First-principles data

r²SCAN predicts that Rh2Cm2O7 (Fd-3m) has a plasma energy ħω_p of 1.52 eV, a vF,rms of 1.94 ×10⁵ m/s, a bulk resistivity × electron mean free path of 44.1 ×10⁻¹⁶ Ω m² and a current spin polarisation P of 100 %.
r²SCAN gives Ga8Ag3Ba3 (Immm) a plasma energy ħω_p of 3.25 eV, a vF,rms of 4.76 ×10⁵ m/s, a bulk resistivity × electron mean free path of 23.7 ×10⁻¹⁶ Ω m², a lowest free-carrier plasma energy of 2.98 eV, a maximum Drude plasma frequency of 3.48 eV and a ρ0λ along the best axis of 19.4 ×10⁻¹⁶ Ω m².
r²SCAN gives La2PdCu4Ga3 (P-4m2) a plasma energy ħω_p of 4.41 eV, a vF,rms of 4.78 ×10⁵ m/s, a bulk resistivity × electron mean free path of 13.0 ×10⁻¹⁶ Ω m², a lowest free-carrier plasma energy of 3.23 eV, a maximum Drude plasma frequency of 4.90 eV and a ρ0λ along the best axis of 10.5 ×10⁻¹⁶ Ω m².
r²SCAN gives Sn4PtRh3Ca2 (P-4m2) a plasma energy ħω_p of 3.86 eV, a vF,rms of 4.54 ×10⁵ m/s, a bulk resistivity × electron mean free path of 16.0 ×10⁻¹⁶ Ω m², a lowest free-carrier plasma energy of 2.98 eV, a maximum Drude plasma frequency of 4.24 eV and a ρ0λ along the best axis of 13.3 ×10⁻¹⁶ Ω m².
r²SCAN predicts that AgCu2Pd6 (P-6m2) has a plasma energy ħω_p of 6.20 eV, a vF,rms of 4.58 ×10⁵ m/s, a bulk resistivity × electron mean free path of 7.29 ×10⁻¹⁶ Ω m², a lowest free-carrier plasma energy of 4.59 eV, a maximum Drude plasma frequency of 6.86 eV and a ρ0λ along the best axis of 5.77 ×10⁻¹⁶ Ω m².
r2SCAN+rVV10 predicts that LaCaBa2S4 (P2/m) has a plasma energy ħω_p of 3.19 eV, a vF,rms of 6.53 ×10⁵ m/s, a bulk resistivity × electron mean free path of 31.7 ×10⁻¹⁶ Ω m², a lowest free-carrier plasma energy of 2.99 eV, a maximum Drude plasma frequency of 3.30 eV and a ρ0λ along the best axis of 29.7 ×10⁻¹⁶ Ω m².
r²SCAN predicts that LaAuSi (P-6m2) has a plasma energy ħω_p of 3.02 eV, a vF,rms of 3.26 ×10⁵ m/s, a bulk resistivity × electron mean free path of 22.9 ×10⁻¹⁶ Ω m², a lowest free-carrier plasma energy of 2.34 eV, a maximum Drude plasma frequency of 3.31 eV and a ρ0λ along the best axis of 21.8 ×10⁻¹⁶ Ω m².
r²SCAN predicts that Pt3Rh2Sc4 (C2/m) has a plasma energy ħω_p of 3.67 eV, a vF,rms of 4.69 ×10⁵ m/s, a bulk resistivity × electron mean free path of 18.2 ×10⁻¹⁶ Ω m², a lowest free-carrier plasma energy of 3.48 eV, a maximum Drude plasma frequency of 4.01 eV and a ρ0λ along the best axis of 15.8 ×10⁻¹⁶ Ω m².
r²SCAN gives AlGa4Co (I4/mcm) a plasma energy ħω_p of 2.90 eV, a vF,rms of 3.61 ×10⁵ m/s, a bulk resistivity × electron mean free path of 22.8 ×10⁻¹⁶ Ω m², a lowest free-carrier plasma energy of 2.76 eV, a maximum Drude plasma frequency of 3.17 eV and a ρ0λ along the best axis of 19.1 ×10⁻¹⁶ Ω m².
r²SCAN gives BiHf2As (P6_3/mmc) a plasma energy ħω_p of 2.40 eV, a vF,rms of 4.47 ×10⁵ m/s, a bulk resistivity × electron mean free path of 42.5 ×10⁻¹⁶ Ω m², a lowest free-carrier plasma energy of 2.19 eV, a maximum Drude plasma frequency of 2.50 eV and a ρ0λ along the best axis of 38.7 ×10⁻¹⁶ Ω m².
r²SCAN gives AlV8Ge2 (C2/m) a plasma energy ħω_p of 1.75 eV, a vF,rms of 1.71 ×10⁵ m/s, a bulk resistivity × electron mean free path of 29.8 ×10⁻¹⁶ Ω m², a lowest free-carrier plasma energy of 1.47 eV, a maximum Drude plasma frequency of 1.94 eV and a ρ0λ along the best axis of 26.3 ×10⁻¹⁶ Ω m².
r²SCAN predicts that Cu4Au3In (Pmma) has a plasma energy ħω_p of 6.96 eV, a vF,rms of 9.85 ×10⁵ m/s, a bulk resistivity × electron mean free path of 10.6 ×10⁻¹⁶ Ω m², a lowest free-carrier plasma energy of 6.56 eV, a maximum Drude plasma frequency of 7.20 eV and a ρ0λ along the best axis of 10.1 ×10⁻¹⁶ Ω m².
r²SCAN predicts that Pd4TiZr (Cmcm) has a plasma energy ħω_p of 2.61 eV, a vF,rms of 2.37 ×10⁵ m/s, a bulk resistivity × electron mean free path of 20.3 ×10⁻¹⁶ Ω m², a lowest free-carrier plasma energy of 2.23 eV, a maximum Drude plasma frequency of 3.04 eV and a ρ0λ along the best axis of 17.1 ×10⁻¹⁶ Ω m².
r²SCAN gives La2NiCu3Ga4 (P-4m2) a plasma energy ħω_p of 4.34 eV, a vF,rms of 4.19 ×10⁵ m/s, a bulk resistivity × electron mean free path of 11.9 ×10⁻¹⁶ Ω m², a lowest free-carrier plasma energy of 3.45 eV, a maximum Drude plasma frequency of 4.72 eV and a ρ0λ along the best axis of 9.83 ×10⁻¹⁶ Ω m².
r²SCAN predicts that Al2GaZnCu5 (Cmc2_1) has a plasma energy ħω_p of 5.75 eV, a vF,rms of 7.72 ×10⁵ m/s, a bulk resistivity × electron mean free path of 12.4 ×10⁻¹⁶ Ω m², a lowest free-carrier plasma energy of 4.68 eV, a maximum Drude plasma frequency of 6.32 eV and a ρ0λ along the best axis of 10.5 ×10⁻¹⁶ Ω m².
r²SCAN gives ZnCoSb (Pnma) a plasma energy ħω_p of 2.79 eV, a vF,rms of 2.90 ×10⁵ m/s, a bulk resistivity × electron mean free path of 20.1 ×10⁻¹⁶ Ω m², a lowest free-carrier plasma energy of 1.66 eV, a maximum Drude plasma frequency of 3.27 eV and a ρ0λ along the best axis of 15.5 ×10⁻¹⁶ Ω m².
r²SCAN predicts that MgPdSn2 (P21/m) has a plasma energy ħω_p of 5.33 eV, a vF,rms of 8.69 ×10⁵ m/s, a bulk resistivity × electron mean free path of 15.9 ×10⁻¹⁶ Ω m², a lowest free-carrier plasma energy of 4.31 eV, a maximum Drude plasma frequency of 5.87 eV and a ρ0λ along the best axis of 13.5 ×10⁻¹⁶ Ω m².
r²SCAN predicts that Zn2AgLa (Pnma) has a plasma energy ħω_p of 2.96 eV, a vF,rms of 3.09 ×10⁵ m/s, a bulk resistivity × electron mean free path of 19.2 ×10⁻¹⁶ Ω m², a lowest free-carrier plasma energy of 2.67 eV, a maximum Drude plasma frequency of 3.26 eV and a ρ0λ along the best axis of 16.7 ×10⁻¹⁶ Ω m².
r²SCAN predicts that Ir2Ti3Si3 (Cmcm) has a plasma energy ħω_p of 3.10 eV, a vF,rms of 3.01 ×10⁵ m/s, a bulk resistivity × electron mean free path of 16.6 ×10⁻¹⁶ Ω m², a lowest free-carrier plasma energy of 2.94 eV, a maximum Drude plasma frequency of 3.28 eV and a ρ0λ along the best axis of 14.4 ×10⁻¹⁶ Ω m².
r2SCAN+U predicts that TmFe2O4 (C2/m) has a plasma energy ħω_p of 1.83 eV, a vF,rms of 3.26 ×10⁵ m/s, a bulk resistivity × electron mean free path of 47.7 ×10⁻¹⁶ Ω m², a lowest free-carrier plasma energy of 0.03 eV, a maximum Drude plasma frequency of 3.14 eV and a ρ0λ along the best axis of 16.2 ×10⁻¹⁶ Ω m².
r²SCAN predicts that Zn2Pd4Ba3 (C2/m) has a plasma energy ħω_p of 3.08 eV, a vF,rms of 4.60 ×10⁵ m/s, a bulk resistivity × electron mean free path of 25.2 ×10⁻¹⁶ Ω m², a lowest free-carrier plasma energy of 1.96 eV, a maximum Drude plasma frequency of 3.79 eV and a ρ0λ along the best axis of 17.6 ×10⁻¹⁶ Ω m².
r²SCAN predicts that AuNb4Ta4 (I4/mmm) has a plasma energy ħω_p of 4.74 eV, a vF,rms of 4.40 ×10⁵ m/s, a bulk resistivity × electron mean free path of 10.4 ×10⁻¹⁶ Ω m², a lowest free-carrier plasma energy of 4.20 eV, a maximum Drude plasma frequency of 5.68 eV and a ρ0λ along the best axis of 7.27 ×10⁻¹⁶ Ω m².
r²SCAN predicts that Al2W3GeSi3 (C2) has a plasma energy ħω_p of 2.83 eV, a vF,rms of 3.27 ×10⁵ m/s, a bulk resistivity × electron mean free path of 22.9 ×10⁻¹⁶ Ω m², a lowest free-carrier plasma energy of 2.30 eV, a maximum Drude plasma frequency of 3.65 eV and a ρ0λ along the best axis of 15.9 ×10⁻¹⁶ Ω m².
r²SCAN predicts that Ga6TiZr (P4/mmm) has a plasma energy ħω_p of 6.74 eV, a vF,rms of 7.97 ×10⁵ m/s, a bulk resistivity × electron mean free path of 9.27 ×10⁻¹⁶ Ω m², a lowest free-carrier plasma energy of 6.73 eV, a maximum Drude plasma frequency of 6.75 eV and a ρ0λ along the best axis of 9.15 ×10⁻¹⁶ Ω m².